Task: estimate the HSE result for Bi12 Hf1 O24 Os1 Y2 (R-3).
Answer: bandgap calculated with spin–orbit coupling (SOC) 1.22 eV

Q: What does r2SCAN with HSE06 band edges give for P on N's site in NaLiB2N2H10 (P-1) (site 2i at 0.11 0.76 0.14)?
A: The (2+/0) charge transition level above the VBM is 1.55 eV and the (2+/0) charge transition level below the CBM is 4.01 eV.

Q: What does r2SCAN+rVV10 give for Br12 Cs1 Li3 Sn4 (Im-3)?
A: The mean net atomic charge of Cs from Bader analysis is 0.86 e, the mean net atomic charge of Li from Bader analysis is 0.92 e, the mean net atomic charge of Sn from Bader analysis is 1.21 e and the mean net atomic charge of Br from Bader analysis is -0.70 e.

Q: What does r2SCAN+rVV10 give for AcNpN2I (P21/m)?
A: The E_f is -1.68 eV/atom.

Q: What does HSE give for the (110) surface of Zn3BeS4 (P-43m) (ending in ZnBeS2 over S, from the bulk band edges)?
A: The surface electron affinity is 2.89 eV.

Q: What does r2SCAN with HSE06 band edges give for a silver vacancy in Ag2 Al1 B1 Se4 (I-4) (crystallographic site 2c, frac. coords. [0, 0.5, 0.25])?
A: The (0/-) charge transition level above the VBM is 0.12 eV and the (0/-) charge transition level below the CBM is 2.24 eV.

Q: What does HSE06+SOC give for holes in LaMoN3 (C2/c)?
A: The Seebeck coefficient at 600 K and a carrier concentration of 1e+18 cm⁻³ is 790 uV/K, the Seebeck coefficient at 600 K and a carrier concentration of 1e+19 cm⁻³ is 591 uV/K, the Seebeck coefficient at 600 K and a carrier concentration of 1e+20 cm⁻³ is 394 uV/K and the Seebeck coefficient at 600 K and a carrier concentration of 1e+21 cm⁻³ is 201 uV/K.

Q: What does r²SCAN give for Cr2GaC (R-3m)?
A: The Cr 3d PDOS at E_F (states/eV/Cr atom) is 0.68, the Ga 4s PDOS at E_F (states/eV/Ga atom) is 0.010, the Ga 4p PDOS at E_F (states/eV/Ga atom) is 0.17 and the C 2p PDOS at E_F (states/eV/C atom) is 0.092.

Task: estimate the r2SCAN+rVV10 result for Ag1 La1 Se3 Sr1 (Pnma).
Answer: energy above the hull (EAH) 16 meV atom⁻¹, atomization energy per atom 4.71 eV/atom and ρ 5.79 g cm⁻³

Q: What does HSE06+SOC give for the interface of InAsSb (12.5% Sb) with InGaSb (6.25% In), strained to InAs (110)?
A: The ΔE_c (In0.0625Ga0.9375Sb relative to InAs0.875Sb0.125) is 0.858 eV, the ΔE_v (InAs0.875Sb0.125 relative to In0.0625Ga0.9375Sb) is -0.475 eV, the calculated band gap E_g of InAs0.875Sb0.125 is 0.151 eV and the calculated band gap E_g of In0.0625Ga0.9375Sb is 0.534 eV.

Task: estimate the r2SCAN+U+rVV10 result for Cl3 I1 N1 V1 (P-1) (T/K = 300).
Answer: 50% thermal conductivity accumulation frequency 31 cm⁻¹ and 90% thermal conductivity accumulation frequency 79 cm⁻¹

Task: estimate the HSE result for a bromine dopant on an oxygen site (6-fold site) in T′-lanthanum copper oxide (1-in-20 replacement).
Answer: substitution energy E_sub 1.90 eV

Q: What does HSE06+SOC give for electrons in wurtzite BP (P63mc)?
A: The maximum PF/τ at 300 K is 16 ×10¹⁰ W/(m K² s), the maximum PF/τ at 600 K is 58 ×10¹⁰ W/(m K² s) and the maximum PF/τ at 900 K is 120 ×10¹⁰ W/(m K² s).

Task: estimate the r²SCAN result for Ni3 Pt3 Sc2 (Pmmm).
Answer: net spin moment 0.16 μB/atom

Task: estimate the r²SCAN result for Pd12Au3Ge (P4/mmm).
Answer: net μ_spin (SOC) 0.85 μB per formula unit

Q: What does r²SCAN give for Pd8AsP2 (Cm)?
A: The Bader volume averaged over Pd sites is 15.6 Å3, the Bader volume averaged over As sites is 16.1 Å3 and the Bader volume averaged over P sites is 12.1 Å3.

Task: estimate the r²SCAN result for Ca3Cu2Al9 (Immm).
Answer: Cu 3d electron count per atom (filled states) 9.7, occupied Cu 3d band center relative to the Fermi level -3.69 eV, Al 3p electron count per atom (filled states) 2.5 and occupied Al 3p band center relative to the Fermi level -2.99 eV

Task: estimate the r2SCAN+rVV10 result for Pm-3m MgAg(110)/F-43m ZnS(110) (remark: this method failed a lab check: work of separation).
Answer: interface separation energy 0.881 J m-2

Q: What does r²SCAN give for chalcopyrite copper aluminium disulphide?
A: The orientation-averaged linear CTE (100 K) is 3.5 ppm/°C, the orientation-averaged linear CTE (200 K) is 6.9 ppm/°C, the orientation-averaged linear CTE (300 K) is 8.3 ppm/°C, the orientation-averaged linear CTE (400 K) is 8.9 ppm/°C, the orientation-averaged linear CTE (500 K) is 9.2 ppm/°C and the orientation-averaged linear CTE (700 K) is 9.5 ppm/°C.

Task: estimate the a dielectric-dependent hybrid+SOC result for the interface of NaNbO3 with SrTiO3, strained to SrTiO3 (001).
Answer: ΔE_v (NaNbO3 relative to SrTiO3) -0.346 eV, calculated band gap E_g of NaNbO3 3.481 eV and calculated band gap E_g of SrTiO3 3.447 eV

Q: What does r²SCAN give for N2 Nb1 Y1 (P63/mmc) (+4.5% biaxial strain in (0001), no Poisson relaxation) (remark: without LO-TO splitting)?
A: The highest phonon wavenumber at q = 0 (without LO–TO splitting) is 617 cm⁻¹.

Task: estimate the r2SCAN+rVV10 shifted to the HSE06 gap result for C7H6ClNO (P21/c).
Answer: absorption threshold for vertical transitions at α = 1 μm⁻¹ 3.99 eV, calculated absorption threshold measured from the band-gap energy 0.01 eV, absorption threshold for vertical transitions at α = 10 μm⁻¹ 4.00 eV, linear absorption coefficient (direct transitions, 589 nm) 0.00 per μm and ideal solar conversion efficiency of a 0.5 micron thick PV cell without phonon-assisted absorption 0.0 %

Q: What does r²SCAN give for Ge3 Pt1 Sr2 Zn4 (P-4m2)?
A: The ρλ along the worst axis is 37.1 ×10⁻¹⁶ Ω m².

Q: What does r2SCAN+rVV10 with HSE06 band edges give for δ-germanium disulphide (I41/acd)?
A: The p-type Fermi-level pinning energy relative to the valence band maximum is 0.00 eV and the n-type pinning energy below the conduction band minimum is 0.05 eV.

Q: What does r2SCAN with HSE06 band edges give for a thulium dopant on a copper site in sulvanite copper niobium sulfide?
A: The emission linewidth at 300 K for electron capture by the +2 charge state is 0.23 eV.

Task: estimate the r²SCAN result for Ga1 Pd2 Sb1 Zr2 (I-42d) (T/K = 300).
Answer: lattice contribution to the thermal conductivity parallel to a 12 W m-1 K-1, lattice thermal conductivity along [010] 12 W m-1 K-1 and lattice part of the thermal conductivity along c 11 W m-1 K-1

Task: estimate the r²SCAN result for La3Al5O12 garnet (T/K = 300).
Answer: ω at 50% κ_ph accumulation (100 nm grains) 65 cm⁻¹ and ω at 90% κ_ph accumulation (100 nm grains) 290 cm⁻¹

Task: estimate the r²SCAN result for Zr–Ti–Al amorphous alloy (63 at.% Zr, 27 at.% Ti and 10 at.% Al) (remark: a learned potential made the glass).
Answer: Kubo–Greenwood electrical resistivity at 300 K 165 μΩ cm

Q: What does r2SCAN+rVV10 give for Cl4 Ga1 K2 Tl1 (P2/m)?
A: The energy above the hull (EAH) is 106 meV atom⁻¹, the atomization energy per atom is 3.16 eV/atom, the ρ is 3.41 g cm⁻³ and the DFT+SOC formation energy is -1.581 eV/atom.

Q: What does r2SCAN+rVV10 shifted to the HSE06 gap give for C3H3BrN2 (P21/c)?
A: The n(589 nm) nearly ⊥ bc is 1.60, the index of refraction along b at a wavelength of 589 nm is 1.84 and the 589 nm refractive index for polarization 7° off the c-axis is 1.87.

Task: estimate the r2SCAN with HSE06 band edges result for a magnesium vacancy in Mg3 N4 Si1 Sr1 (I41/a) (Wyck. 16f, x/a = 0.02, y/b = 0.41, z/c = 0.56).
Answer: emission linewidth at 300 K for electron capture by the -1 charge state 0.55 eV

Q: What does r2SCAN and r2SCAN+rVV10 give for Cs1 Nd1 Te2 (R-3m)?
A: The highest polar LO phonon frequency is 160 cm⁻¹.